DFT results

Formula; Symmetry; Case; Theory; Remark; Result
tetragonal Fe3Ni12Pt; P4/mmm; -; r²SCAN; -; E_f -0.11 eV/atom
orthorhombic CS2; Cmce; at 1 GPa; DD-r2SCANH; -; calculated minimum direct band gap 5.035 eV
orthorhombic ordered ZnS0.25Se0.75; Amm2; -1.5% uniaxial strain along [010]; LMBJ; -; electron effective mass 0.22 m0
HfZr2NiRu2Al3; Amm2; -; r²SCAN; -; "absolute value of eQV_zz/h at the zirconium nucleus 21.3 MHz; frequency of the uppermost Zr NQR line 5.99 MHz; electric field gradient V_zz at Ni 3.70 ×10²¹ V/m²; η_Q(Ni) 0.19; absolute value of eQV_zz/h at the nickel nucleus 14.5 MHz; frequency of the uppermost Ni NQR line 7.30 MHz"
triclinic CaSi2O5; -; -; r²SCAN; -; "vibrational frequency with the highest IR intensity 875 cm-1; highest infrared intensity among the vibrational modes 1025 km/mol; total integrated IR intensity 6691 km/mol; highest polar longitudinal optical phonon frequency 1085 cm-1"
In2AlF6; C2/m; -; r²SCAN; has imaginary modes; min. phonon freq. (imag. as negative) -41 cm-1
rhombohedral InS; R3m; -; r²SCAN; -; "single-crystal elastic constant C11 79.0 GPa; single-crystal elastic constant C12 31.1 GPa; single-crystal elastic constant C13 9.9 GPa; single-crystal elastic constant C33 20.0 GPa; single-crystal elastic constant C44 12.1 GPa; single-crystal elastic constant C14 2.0 GPa"
monoclinic RbAgSrCl4; P2_1/m; -; r2SCAN+rVV10; -; "electric field gradient V_zz at Sr 4.76 ×10²¹ V/m²; η_Q(Sr) 0.81; absolute value of eQV_zz/h at the strontium nucleus 35.1 MHz; frequency of the uppermost Sr NQR line 5.52 MHz"
tetragonal (NH4)2VO(P2O7); P4bm; -; r2SCAN+U+rVV10; has imaginary modes; "min. phonon freq. (imag. as negative) -196 cm-1; maximum phonon frequency 3539 cm-1; highest LO phonon frequency at Γ 3539 cm-1"
tetragonal Zn2SnS4; P-42m; -; HSE06; -; "calculated direct band gap 2.28 eV; bandgap calculated with spin–orbit coupling (SOC) 2.27 eV; calculated minimum direct band gap with spin-orbit coupling 2.27 eV"
triclinic C14H4Se12; P-1; -; GW (G0W0 from r2SCAN); -; calculated E_g 2.27 eV
1T-ZrSe2; P-3m1; F-on-Se substitution, in the growth that favours it most; r2SCAN+rVV10 with HSE06 band edges; further charges may be stable; "formation energy in the +1 charge state with the Fermi level at the valence band maximum 0.10 eV; formation energy in the 0 charge state with the Fermi level at the valence band maximum 1.05 eV"
LaCo2GeB; I4mm; -; r²SCAN; -; "colour parameter L* 72; a* coordinate in CIELAB color space 7; CIE 1976 b* coordinate -3; C*_ab 8"
HgMn3Se3Te; P3m1; -; PET-OMat-S (machine-learned potential); not the ground state; average volume per atom 28.5 A^3/atom
tetragonal BeCN2; I-42d; O-on-N substitution, in equilibrium with the phases into which the crystal would decompose; r2SCAN with HSE06 band edges; further charges may be stable; defect formation energy with E_F halfway between the VBM and CBM 3.15 eV
orthorhombic Sr3Ni4Cu2P6; Immm; -; r²SCAN; -; ρλ along the worst axis 25.9 ×10⁻¹⁶ Ω m²
trigonal NaPbYCl6; P-31c; -; r2SCAN+rVV10 shifted to the HSE06 gap; -; "direct absorption edge (α = 1 μm⁻¹) 5.20 eV; calculated blueshift of the absorption onset from the bandgap 0.27 eV; direct absorption edge (α = 10 μm⁻¹) 5.36 eV; direct absorption coefficient at 589 nm 0.00 per μm; ideal solar cell efficiency for a 0.5 μm thick absorber with direct absorption only 0.0 %"
tetragonal SmAu2Al2; P4/nmm; (1 0 0) slab, outermost layer SmAu2Al2, subsurface SmAu2Al2; r²SCAN; -; "Δz of surface Sm (positive away from the slab center) -0.19 Å; Δz of surface Au (positive away from the slab center) -0.06 Å; Δz of surface Al (positive away from the slab center) 0.10 Å"
Sc5MgAu4; P4/mmm; -; r²SCAN; -; "electric field gradient V_zz at Mg 0.89 ×10²¹ V/m²; η_Q(Mg) 0.00; absolute value of eQV_zz/h at the magnesium nucleus 4.27 MHz; frequency of the uppermost Mg NQR line 1.28 MHz"
orthorhombic Ac3SbN2; Cmcm; -; r2SCAN+rVV10; -; "density of states effective mass for electrons 0.48 m0; effective density of states in the conduction band at 300 K 8.5e+18 per cm³; gap to the next-higher conduction band 0.15 eV; m_h 0.50 m0; hole density-of-states effective mass 1.1 m0; effective density of states in the valence band at 300 K 3e+19 per cm³"
orthorhombic Ca2Pt2Au; Immm; -; r²SCAN; -; "bare intraband plasma frequency ħω_p 4.32 eV; minimum unscreened ħω_p over polarizations 3.60 eV; position of the lowest plasmon resonance 10.27 eV; LSPR quality factor −ε′/ε″ (λ = 633 nm) 0.28; fraction of incident sunlight absorbed by an opaque specimen 48 %; luminous transmittance T_lum for a 10 nm thin film 42 %"
rhombohedral CaTiCl6; R-3; -; GGA-PBEsol; -; average volume per atom 24.6 A^3/atom
La2YMg3; P4/mmm; -; r²SCAN; metallic, and in good metals electrons carry most of the heat; "Pugh ratio (K/G) 1.77; P-wave velocity V_P 3.99 km/s; speed of sound (transverse waves) 2.27 km/s; Debye velocity 2.52 km/s; T_Debye 241 K; minimum lattice contribution to the thermal conductivity 0.49 W/(m·K)"
cubic Ti3V3C; Fd-3m; -; r²SCAN; -; magnetic moment 0.10 Bohr magnetons per atom
I-42d ZnSnP2(110) on P-4m2 AlInAs2(112) [zincblende (110)], fit 4; -; -; r2SCAN+rVV10 with dielectric-dependent hybrid r2SCAN band edges; not checked against measurements; "band offset VBM(film) − VBM(substrate) -0.09 eV; band offset CBM(film) − CBM(substrate) 0.10 eV"
palmierite-type Ba3P2O8(01-15) covered by tetragonal FePd(100), fit 2; -; -; r2SCAN+rVV10 with HSE06 band edges; this method failed a lab check: a barrier's change between two metals on one substrate; "electron Schottky barrier 2.23 eV; hole Schottky barrier 4.83 eV"
amorphous Si:H (26 at.% H, density 1.986 g/cm³); -; -; r2SCAN+rVV10; a learned potential made the glass; "glass-limit thermal conductivity at 300 K from Cahill's formula 1.0 W/(m·K); high-temperature k_min from the Cahill model 1.2 W/(m·K); longitudinal sound velocity v_l 6.65 km/s; transverse sound velocity 3.86 km/s"
Sn3S4; R-3m; -; r2SCAN+rVV10; -; "exfoliation energy per unit area 19.7 meV/Å²; exfoliation energy excluding the vdW contribution 4.98 meV/Å²"
amorphous Ge–Sb–Te–Se (40 at.% Ge, 26 at.% Sb, 14 at.% Te and 20 at.% Se); -; -; r2SCAN+rVV10; "a learned potential made the glass; its conductivities tend to be high"; "glass-limit thermal conductivity at 300 K from Cahill's formula 0.34 W/(m·K); high-temperature k_min from the Cahill model 0.35 W/(m·K); longitudinal sound velocity v_l 2.78 km/s; transverse sound velocity 1.55 km/s"
cubic Ra2BiIrO6; Fm-3m; -; r²SCAN; -; "electron occupation of the 6s subshell per bismuth atom 1.7; occupied Bi 6s band center relative to the Fermi level -9.08 eV; electron occupation of the 6p subshell per bismuth atom 1.3; occupied Bi 6p band center relative to the Fermi level -5.69 eV; electron occupation of the 5d subshell per iridium atom 6.4; occupied Ir 5d band center relative to the Fermi level -4.46 eV"
rhombohedral Sc3RhO6; R-3; -; r²SCAN; -; "electron occupation of the 3d subshell per scandium atom 1.2; DOS-weighted average of E − E_VBM over occupied Sc 3d states -4.01 eV; electron occupation of the 4d subshell per rhodium atom 7.3; DOS-weighted average of E − E_VBM over occupied Rh 4d states -2.16 eV; electron occupation of the 2p subshell per oxygen atom 5.0; DOS-weighted average of E − E_VBM over occupied O 2p states -3.69 eV"
Hf2PtS6; C2/m; at 6 GPa; HISS; doubtful; electron effective mass 0.39 m0